Simulation summary

Compound	Symmetry	Functional	Remark	Result
monoclinic platinum hafnium tin sulfide (Pt3Hf2SnS12)	No. 12	r2SCAN+rVV10	-	cell volume V 766.8 Å³; number of atoms in the cell 36
orthorhombic gadolinium scandium niobium oxide (Gd2ScNbO7)	No. 74	r2SCAN	-	cell volume V (Z = 4) 566.3 Å³; volume per atom 12.87 Å³
trigonal cobalt nickel silicide (CoNi2Si6)	No. 164	SCAN	-	cell volume V (Z = 1) 113.7 Å³; volume per atom 12.63 Å³
hexagonal strontium nickel copper phosphide (Sr2NiCuP2)	No. 187	PBEsol	-	cell volume V (6 atoms) 118.1 Å³; volume per atom 19.68 Å³
L21 Fe2VSn	-	r2SCANh	-	cell volume V (16 atoms) 224.2 Å³
rhombohedral Mn2AlSbO6	No. 146	r2SCAN+U	-	cell volume V (hexagonal axes) 330.3 Å³; number of atoms in the cell 30; volume per atom 11.01 Å³
Ba3Ca3GaBi2	P-62m	r2SCAN	-	cell volume V 341.2 Å³; number of formula units Z 1; volume per atom 37.91 Å³
tetragonal Y2TeSe	No. 99	PET-OMAD-S (machine-learned potential)	doubtful	cell volume V 102.9 Å³; number of atoms in the cell 4
rhombohedral strontium cerium oxide (Sr4CeO6)	No. 167	r2SCAN	-	cell volume V (hexagonal axes, Z = 6) 1108 Å³; volume per atom 16.79 Å³
Co4NiPd3	P-6m2	PBEsol	-	cell volume V (Z = 1) 97.38 Å³; volume per atom 12.17 Å³
Ti3Fe3BP2	P-62m	r2SCAN	-	cell volume V 106.2 Å³; number of formula units Z 1; volume per atom 11.80 Å³
trigonal Ni3C14Te6	No. 147	r2SCAN+rVV10	-	cell volume V (Z = 1) 364.3 Å³
monoclinic vanadium molybdenum niobium sulfide (VMoNbS6)	No. 8	rVV10	-	cell volume V (18 atoms) 334.7 Å³; volume per atom 18.59 Å³
Nb2CrRu	Fm-3m	r2SCAN	-	cell volume V 243.8 Å³; number of formula units Z 4
rhombohedral LiCaTeI	No. 160	r2SCAN	-	cell volume V (hexagonal axes) 481.0 Å³; number of atoms in the cell 12
orthorhombic magnesium tin oxide (Mg2SnO4)	No. 55	RPBE	-	cell volume V (Z = 2) 169.1 Å³